sphalerite (ZnS) / PBEsol+D3 / unit-cell volume 149.6 Å³ / number of atoms in the cell 8 / volume per atom 18.70 Å³